First-principles data

| formula | space group | case | method | result |
|---|---|---|---|---|
| GeSbSe3 | R-3 | +1% uniaxial strain along [1-100] | PET-OMat-S+D3(BJ) (machine-learned potential) | lowest optical phonon at the zone centre (negative if imaginary) 34.81 cm⁻¹ |
| Al2Zn3 | I4/mmm | - | GGA-PBEsol | lowest optical phonon at the zone centre (negative if imaginary) 46.10 cm⁻¹; resistivity from phonons at 300 K (in the basal plane) 3.821 μΩ cm; resistivity from phonons at 300 K (along c) 4.392 μΩ cm; electron-phonon coupling constant λ 0.453; electrons' mean free path at 300 K 16.26 nm |
| Zn3MgSe3Te | P3m1 | - | r²SCAN | lowest optical phonon at the zone centre (negative if imaginary) 40.12 cm⁻¹ |
| Ag2TeI4 | I4/m | under biaxial strain of +1.6% in the (100) plane | MACE-MPA-0 (machine-learned potential) | lowest optical phonon at the zone centre (negative if imaginary) 30.13 cm⁻¹ |
| Cu3Au-type Pt3Ti | - | - | PET-OMat-S (machine-learned potential) | lowest optical phonon at the zone centre (negative if imaginary) 101.2 cm⁻¹ |
| ZnCd4S4Te | Imm2 | - | GGA-PBEsol | lowest optical phonon at the zone centre (negative if imaginary) 28.53 cm⁻¹ |
| GaScAg | P63/mmc | - | GGA-PBEsol | lowest optical phonon at the zone centre (negative if imaginary) -36.24 cm⁻¹ |
| Zr3Se3S2Te | P1 | - | r2SCAN+rVV10 | lowest optical phonon at the zone centre (negative if imaginary) 65.02 cm⁻¹ |
| TlCsBr2 | R-3m | - | PET-OMAD-S (machine-learned potential) | lowest optical phonon at the zone centre (negative if imaginary) 35.58 cm⁻¹ |
| SnGeSSe3 | P21/m | - | MACE-MPA-0+D3(BJ) (machine-learned potential) | lowest optical phonon at the zone centre (negative if imaginary) 40.47 cm⁻¹ |
| GaCuY2 | Fm-3m | - | GGA-PBEsol | lowest optical phonon at the zone centre (negative if imaginary) 76.20 cm⁻¹ |
| dehydroxylated pyrophyllite (Al2Si4O11) | P-1 | - | r2SCAN+D3(BJ) | lowest optical phonon at the zone centre (negative if imaginary) 81.08 cm⁻¹ |
| Bi2TiSb | Cmc21 | - | HSE | lowest optical phonon at the zone centre (negative if imaginary) 41.12 cm⁻¹ |
| NaKH2 | R3m | - | r²SCAN | lowest optical phonon at the zone centre (negative if imaginary) 68.26 cm⁻¹; mean electronic relative permittivity 2.761; long-wavelength refractive index (mean over directions) 1.661; birefringence (extraordinary less ordinary index) -0.011 |
| K3H2F | Immm | - | GGA-PBEsol | lowest optical phonon at the zone centre (negative if imaginary) 92.51 cm⁻¹ |
| RbCsCaH4 | I4mm | - | PET-MAD-S 1.6 (machine-learned potential) | lowest optical phonon at the zone centre (negative if imaginary) 55.97 cm⁻¹ |
| MnFe2Co | R-3m | - | MACE-MPA-0 (machine-learned potential) | lowest optical phonon at the zone centre (negative if imaginary) 82.40 cm⁻¹ |
| Ca2BN2Cl | R-3m | - | r²SCAN | lowest optical phonon at the zone centre (negative if imaginary) 79.76 cm⁻¹; mean lattice thermal conductivity at 300 K 8.847 W/(m K); lattice thermal conductivity across the c axis at 300 K 10.32 W/(m K); lattice thermal conductivity along the c axis at 300 K 5.905 W/(m K); mean lattice thermal conductivity at 300 K with a single isotope of each element 9.218 W/(m K) |
| PtNiCa2N | P4/mmm | - | GGA-PBEsol | lowest optical phonon at the zone centre (negative if imaginary) 43.91 cm⁻¹; resistivity from phonons at 300 K (in the basal plane) 44.93 μΩ cm; resistivity from phonons at 300 K (along c) 2.272 μΩ cm; electron-phonon coupling constant λ 0.089; electrons' mean free path at 300 K 31.27 nm |
| CaY2InO | P4/mmm | - | SevenNet-0 (machine-learned potential) | lowest optical phonon at the zone centre (negative if imaginary) -54.91 cm⁻¹ |
| Ti6CO2 | P-31m | - | MACE-MPA-0 (machine-learned potential) | lowest optical phonon at the zone centre (negative if imaginary) 156.7 cm⁻¹ |
| NiCoPt2 | C2/m | - | GGA-PBEsol | lowest optical phonon at the zone centre (negative if imaginary) 119.8 cm⁻¹ |
| AgKSe | P4/nmm | +3.6% [001]/[110] shear strain | PET-OMAD-S (machine-learned potential) | lowest optical phonon at the zone centre (negative if imaginary) 46.29 cm⁻¹ |
| RuCaBa2Se6 | I4/m | - | GGA-PBEsol | lowest optical phonon at the zone centre (negative if imaginary) -125.5 cm⁻¹ |